{"formula": "cubic Rb2HfBr6", "sg": "No. 225", "xc": "DD-r2SCANH", "calculated Eg [eV]": 5.85}
{"formula": "tetragonal Pt4CuZn3", "sg": "No. 139", "xc": "SOGGA", "calculated Eg [eV]": 0.00}
{"formula": "GeHf4S7Se3", "sg": "P3m1", "xc": "PBE0", "calculated Eg [eV]": 1.20}
{"formula": "hexagonal Zr5Al3S", "sg": "No. 193", "xc": "DFT-r2SCAN", "calculated Eg [eV]": 0.00}
{"formula": "SrO", "sg": "Pm-3m", "experiment": "SrO (Fm-3m): band gap = 5.7 eV", "xc": "DFT-HSE06", "calculated Eg [eV]": 4.33}
{"formula": "triclinic CdScAlSe3Te", "sg": "No. 1", "xc": "M06", "calculated Eg [eV]": 2.94}
{"formula": "hexagonal Ni6Ge2Si", "sg": "No. 189", "case": "biaxial ε∥ = -2%, (0001) plane", "xc": "DFT-HSE06", "calculated Eg [eV]": 0.00}
{"formula": "tetragonal Sr2CoScPO3", "sg": "No. 129", "xc": "DFT-HSE06", "calculated Eg [eV]": 0.00}
{"formula": "rhombohedral Rb3Ag3Bi2", "sg": "No. 166", "xc": "DFT-HSE06", "calculated Eg [eV]": 1.53}
{"formula": "orthorhombic CsO2Cl", "sg": "No. 63", "case": "biaxial ε∥ = +1.5%, (100) plane", "xc": "r2SCAN0", "calculated Eg [eV]": 5.32}
{"formula": "trigonal Zr2HfS2Se4", "sg": "No. 156", "xc": "vdW-DF-cx", "calculated Eg [eV]": 0.35}
{"formula": "orthorhombic MgBeSiO4", "sg": "No. 62", "xc": "DD-r2SCANH", "calculated Eg [eV]": 8.86}
{"formula": "orthorhombic Pu2OSeBr2", "sg": "No. 26", "xc": "DFT-HSE06", "calculated Eg [eV]": 1.91}
{"formula": "CuCdAlS3", "sg": "Cm", "xc": "DFT-HSE06", "calculated Eg [eV]": 1.96}
{"formula": "trigonal LiTlZrCl6", "sg": "No. 163", "xc": "DFT-HSE06", "calculated Eg [eV]": 3.76}
{"formula": "monoclinic Ca2PdCl8", "sg": "No. 12", "xc": "DFT-HSE06", "calculated Eg [eV]": 2.04}